First-principles data

| Formula | Symmetry | System | Functional | Remark | Result | measured |
|---|---|---|---|---|---|---|
| CsCuO | Cmcm | - | r²SCAN+SOC | The undoped crystal's own electrons and holes change the coefficient by 10 μV/K or more up to 10¹⁸ per cm³ at 900 K, and the second set's often at heavier doping and lower temperature too. Those values hang on the gap, and on giving electrons and holes the same relaxation time. r2SCAN usually makes a gap too narrow. HSE06 gives these bands a gap of 2.20 eV | σ/τ at zero doping and T = 600 K 7.7e-05 ×10¹⁸ per Ω m s; σ/τ at zero doping and T = 900 K 0.0077 ×10¹⁸ per Ω m s | - |
| In$_{6}$IrO$_{12}$ | R-3, #148 | - | r²SCAN | - | one-dimensional r.m.s. amplitude of vibration of indium atoms at 0 K 0.034 Å; one-dimensional r.m.s. amplitude of vibration of iridium atoms at 0 K 0.025 Å; one-dimensional r.m.s. amplitude of vibration of oxygen atoms at 0 K 0.056 Å | - |
| C$_{18}$H$_{28}$FeN$_{14}$O$_{2}$Se$_{2}$ | P-1, #2 | - | r²SCAN+rVV10 | - | 11 component of the elastic stiffness tensor in Voigt notation 29.9 GPa; 12 component of the elastic stiffness tensor in Voigt notation 11.3 GPa; 13 component of the elastic stiffness tensor in Voigt notation 14.6 GPa; 22 component of the elastic stiffness tensor in Voigt notation 28.8 GPa; 23 component of the elastic stiffness tensor in Voigt notation 9.6 GPa; 33 component of the elastic stiffness tensor in Voigt notation 32.6 GPa | - |
| Sr2ScO3F | P4/nmm | (101) surface, ending in O (out of ScO) over Sc (out of ScO) and OF | r²SCAN | - | unoccupied surface-state depth (E$_{c}$ − E$_{ss}$) 0.57 eV; directionally averaged tensile surface stress 1.4 N/m | - |
| R-3c Ga2O3(01-12) on P63mc GaN(11-20) | - | - | r²SCAN+rVV10 with HSE06 band edges | - | valence-band offset (Ga$_{2}$O$_{3}$ minus GaN) -1.66 eV; conduction-band offset (Ga$_{2}$O$_{3}$ minus GaN) -0.222 eV | the interface of GaN with Ga2O3: valence band offset = 0.9 eV (GaN's edge is the higher, anodic oxidation, P-F plot), conduction band offset = 0.1 eV (Ga2O3's edge is the higher, polycrystalline Ga2O3, by oxidation, XPS Kraut method) |
| N-terminated ε-Fe2N-structured Ta$_{2}$N(−12−11) covered by CoAl(110) | - | - | r²SCAN+rVV10 | - | reversible work per unit area to separate the interface into two free surfaces 3.63 J/m2; work of adhesion (capped at twice the metal surface energy) 3.63 J/m2; angle of contact 69.0 deg; interfacial spacing d 1.41 Å | - |
| ordered Rb$_{0.5}$Na$_{0.5}$LiS | P4mm, #99 | - | PBEsol+SOC | doubtful | direction-averaged hole mass m$_{h}$ (harmonic mean) 1.131 m0 | - |
| Ge$_{2}$In$_{6}$O$_{9}$Pt | Fm-3m, #225 | indium vacancy defect, in the growth that favours it most | r²SCAN with HSE06 band edges | - | formation energy at the VBM for charge state -1 3.35 eV | - |
| Zn5Se4Te | I-4m2 | -1% biaxial strain in the (100) plane | Stillinger-Weber (force field) | without LO-TO splitting | highest optical phonon frequency at Γ 336 cm-1 | - |
| Sr2La2O5 | Cmce | - | r²SCAN with the gap of HSE06, with independent particles | - | largest principal static electronic refractive index n(0) 2.01; effective single-oscillator energy 9.5 eV | - |
| N$_{2}$Te$_{3}$Y$_{4}$ | C2/m, #12 | - | r²SCAN+rVV10 | - | nearest-neighbour Y–N distance 2.09 Å; nearest-neighbour Y–Te distance 3.02 Å | - |
| silicon | - | carbon-zinc pair ($\mathrm{C_{i}}$–$\mathrm{Zn_{Si}}$) | HSE06 | Zn_Si–C_i(+1) can rearrange into a lower defect; Zn_Si–C_i(+1) has rearranged away from the named sites; the host may rearrange around Zn_Si–C_i(+1); Zn_Si–C_i(0) can rearrange into a lower defect; Zn_Si–C_i(0) has rearranged away from the named sites; the host may rearrange around Zn_Si–C_i(0); Zn_Si–C_i can rearrange into a lower defect | charge-state transition level (+1/0) referenced to the VBM 0.35 eV; donor ionization energy (+1/0) 0.80 eV | - |
| In$_{2}$MoO$_{8}$Sb | Cmmm, #65 | neutral oxygen vacancy defect (next to 1 In, 1 Mo and 1 Sb), 24-atom cell | PBEsol | not the ground state | cell spin magnetic moment 0.000 μB; maximum spin magnetic moment on a single atom 0.000 μB | - |
| AsCoNi | P4/nmm, #129 | - | r²SCAN | - | lightness in the CIE L*a*b* color space 79; CIELAB a* (+ red, − green) 1; b* (CIELAB color) 5; chroma (C*$_{ab}$) 5 | - |
| C$_{7}$Hf$_{2}$Ta$_{5}$ | R-3m, #166 | tungsten incorporated on the tantalum sublattice (site 1 of 3), 20% W | vdW-DF-cx | - | D(E) averaged from about 0.4 eV below to about 0.4 eV above E$_{F}$ 0.289 states/eV per atom | - |
| Al$_{3}$AuRu$_{2}$ | Cmmm, #65 | - | HSE06 | - | D(E) averaged from about 0.2 eV below to about 0.2 eV above E$_{F}$ 0.119 states/eV per atom | - |